monoclinic Sn2RhBa6 (space group #14)
functional: DFT (r2SCAN)
average volume per atom: 45.1 Å3/atom